Computed values

With LDA, we obtain for orthorhombic Mn<sub>3</sub>Co in Pmmm, No. 47 a total spin moment per formula unit of 0.00 μB. Calculations on tetragonal PuGa in I4/mmm, No. 139 with PBEsol (remark: another spin order may be lower) yield a total spin moment per formula unit of 5.43 μB. Calculations on Cs11TlBi4O12 in R3 with HSE06 yield a total spin moment per formula unit of 0.00 μB. Calculations on double perovskite Cs2AgAsCl6 in Fm-3m with HSE06+D3 yield a total spin moment per formula unit of 0.00 μB. Calculations on tetragonal La<sub>3</sub>Al in I-4, No. 82 with r²SCAN yield a total spin moment per formula unit of 0.35 μB. Calculations on SrAu2S2 in I41/amd with HSEsol yield a total spin moment per formula unit of 0.00 μB. With PBE, we obtain for hexagonal K<sub>3</sub>CrSe<sub>3</sub> in P6<sub>3</sub>/mcm, No. 193 a total spin moment per formula unit of 0.00 μB. Calculations on tetragonal USbAs in P4/nmm, No. 129 with r²SCAN (remark: doubtful: the cells may be in different spin or electronic states, so their differences needn't come from the stated change; other calculations of this phase find no net moment) yield a total spin moment per formula unit of 1.69 μB. With r²SCAN, we obtain for monoclinic Fe(OH)<sub>2</sub>F in Cm, No. 8 a total spin moment per formula unit of 0.00 μB. With r²SCAN, we obtain for tetragonal CeRh<sub>2</sub>GeSi in I4mm, No. 107 a total spin moment per formula unit of 0.00 μB. With r²SCAN, we obtain for trigonal Y<sub>5</sub>N<sub>4</sub> in P-3m1, No. 164 a total spin moment per formula unit of 0.16 μB. Calculations on HfTi7 in Fm-3m with r²SCAN yield a total spin moment per formula unit of 0.00 μB. Calculations on orthorhombic YPtGe<sub>2</sub> in Immm, No. 71 with r²SCAN yield a total spin moment per formula unit of 0.00 μB. With r²SCAN, we obtain for cubic Na<sub>2</sub>Te in Fm-3m, No. 225 a total spin moment per formula unit of 0.00 μB. With r2SCAN+rVV10, we obtain for orthorhombic ThVO<sub>4</sub>Br in Cmcm, No. 63 a total spin moment per formula unit of 0.00 μB. Calculations on hexagonal HfBe<sub>2</sub>H<sub>2</sub> in P6/mmm, No. 191 with rev-vdW-DF2 yield a total spin moment per formula unit of 0.00 μB.